DFT results

crystal; symmetry; method; result
Zn3Al2Te6; R3; DFT (r2SCAN); "unit-cell volume (hexagonal axes) 1003 Å³; number of formula units Z 3; volume per atom 30.40 Å³"
VO(SO4)·H2O; P212121; r2SCAN+U; "volume of the conventional unit cell 421.2 Å³; number of formula units Z 4"
CaSc2Rh3; P4/mmm; vdW-DF; unit cell volume (6 atoms) 111.5 Å³
MgAl4O7; R-3; r2SCAN+rVV10; unit cell volume (hexagonal axes, 36 atoms) 473.4 Å³
W7Ge; P4/nmm; DFT (r2SCAN); "volume of the unit cell (Z = 2) 251.4 Å³; volume per atom 15.71 Å³"
BaSrHfSnO6; I-4; DFT-PBE; "unit cell volume 284.9 Å³; number of atoms in the cell 20"
CsZnCdBO3Cl2; R3; mBEEF; "cell volume (hexagonal axes) 685.1 Å³; number of formula units Z 3"
YLuSb; P4/nmm; DFT (r2SCAN); "cell volume 163.3 Å³; number of formula units Z 2"
Nb3VC2N2; P3m1; PET-OMAD-S (machine-learned potential); conventional cell volume (Z = 1) 83.36 Å³
Pb2TiTaO6; I4/m; DFT-PBE; unit-cell volume (Z = 2) 261.6 Å³
Pb2ZnSn3S6; C2/m; PET-MAD-S 1.6 (machine-learned potential); cell volume (Z = 2) 590.1 Å³
Rh5Ga2As; Pbam; DFT (r2SCAN); conventional cell volume (Z = 2) 223.0 Å³
RuTe2; Pa-3; PET-OMat-S (machine-learned potential); "unit-cell volume (12 atoms) 268.8 Å³; volume per atom 22.40 Å³"
Heusler ScCu2In; -; DFT (r2SCAN); volume of the unit cell (Z = 4) 257.4 Å³
SnSi2; P3m1; DFT (r2SCAN); unit cell volume (Z = 2) 148.3 Å³
HfZr2SiO8; Amm2; DFT-PBE; unit-cell volume (24 atoms) 268.0 Å³